First-principles data

| Crystal | Method | Binding energy [meV/Å²] | Spacing [Å] | Interface dipole [eV] |
|---|---|---|---|---|
| MoSTe on PtSe2 | r²SCAN+rVV10 | 16.68 | 3.675 | -0.251 |